Simulation summary

Formula	Space group	Functional	Result
monoclinic Y11CuW12O48	C2/m, no. 12	r2SCAN+U	volume of the conventional unit cell (Z = 2) 1871 Å³; volume per atom 12.99 Å³
orthorhombic Mn7IrO16	Cmmm, no. 65	r2SCAN+U	volume of the conventional unit cell 457.0 Å³; number of atoms in the cell 48; volume per atom 9.520 Å³